First-principles data

When cubic TaVMn2 in Fm-3m, #225 is calculated with r2SCAN, the total magnetic moment is 0.00 μB per formula unit. When hexagonal K2YAuTe3 in P6_3/mmc, #194 is calculated with PBE, the total magnetic moment is 0.00 μB per formula unit. When SrCa4La2Hg in P4/mmm is calculated with r2SCAN, the total magnetic moment is 2.57 μB per formula unit. We ran r2SCAN on orthorhombic EuAu2Hg in Cmcm, #63 (remark: the magnetic order is undecided) and found that its total magnetic moment is 0.00 μB per formula unit. When La6CuSn2 in P-62m is calculated with r2SCAN, the total magnetic moment is 1.43 μB per formula unit. When trigonal NbCo2Cu in P3m1, #156 is calculated with PBE (remark: another spin order may be lower), the total magnetic moment is 3.00 μB per formula unit. We ran r²SCAN+U on tetragonal Sr4NiO5 in I-4, #82 and found that its total magnetic moment is 0.00 μB per formula unit. We ran r2SCAN on cubic KSrSi2O6 in Fm-3m, #225 (remark: the magnetic order is undecided) and found that its total magnetic moment is 0.00 μB per formula unit. When monoclinic Lu2S2ICl in P2/c, #13 is calculated with r²SCANh, the total magnetic moment is 0.00 μB per formula unit. We ran PBEsol on YZrRu2 in P4/mmm and found that its total magnetic moment is 0.00 μB per formula unit. When BiO(NO3) in Cmme is calculated with optB86b-vdW, the total magnetic moment is 0.00 μB per formula unit. We ran r²SCAN+U on tetragonal K3NpF8 in I4/mmm, #139 and found that its total magnetic moment is 2.00 μB per formula unit. When Fr2NpCl6 in P-3m1 is calculated with r²SCAN+rVV10, the total magnetic moment is 0.00 μB per formula unit. When monoclinic Cu7Sb in P2_1/m, #11 is calculated with r2SCAN, the total magnetic moment is 0.00 μB per formula unit. We ran AM05 on orthorhombic CrVO4 in Cmcm, #63 (remark: not the ground state) and found that its total magnetic moment is 3.0 μB per formula unit. When delafossite CuAlO2 in R-3m, #166 is calculated with HSE06, the total magnetic moment is 0.00 μB per formula unit. We ran PBE+U on monoclinic Fe2Bi3O7 in Cc, #9 (remark: another spin order may be lower) and found that its total magnetic moment is 1.00 μB per formula unit. When cubic Fe11Co12B6 in Fm-3m, #225 is calculated with r2SCAN, the total magnetic moment is 47.44 μB per formula unit. When tetragonal Ni9IrGa2 in P4/mmm, #123 is calculated with r2SCAN, the total magnetic moment is 5.08 μB per formula unit. When FeCuSb in P4/nmm is calculated with r2SCAN, the total magnetic moment is 2.6 μB per formula unit. When Hf3Co8Cu in R3m is calculated with r2SCAN, the total magnetic moment is 9.80 μB per formula unit. We ran r2SCAN on tetragonal BaTi10Tc8Ge2 in P4/nmm, #129 and found that its total magnetic moment is 0.00 μB per formula unit. We ran r²SCAN+rVV10 on Re2O3Cl7 in P21/c and found that its total magnetic moment is 0.00 μB per formula unit. We ran PBE0 on tetragonal BaWO4 in I-4, #82 and found that its total magnetic moment is 0.00 μB per formula unit. We ran r²SCAN+rVV10 on monoclinic Na2PuSn3Se6 in C2/m, #12 and found that its total magnetic moment is 0.00 μB per formula unit. When orthorhombic BaCu2O2 in Cmcm, #63 is calculated with r2SCAN, the total magnetic moment is 0.00 μB per formula unit. When monoclinic Ti2Pt2Co3Cu in Pm, #6 is calculated with r2SCAN (remark: another spin order may be lower), the total magnetic moment is 3.61 μB per formula unit. When LaMn3Ga4O12 in Im-3 is calculated with r²SCAN+U, the total magnetic moment is 0.00 μB per formula unit. We ran r2SCAN on monoclinic La3NiGa in C2/m, #12 and found that its total magnetic moment is 0.00 μB per formula unit. When tetragonal Ag5ZnF8 in I-4, #82 is calculated with r2SCAN, the total magnetic moment is 1.00 μB per formula unit. When orthorhombic SbCl5 in Pmmn, #59 is calculated with rev-vdW-DF2, the total magnetic moment is 0.00 μB per formula unit. When Mn2VAl in Fm-3m is calculated with r2SCAN, the total magnetic moment is 4.18 μB per formula unit.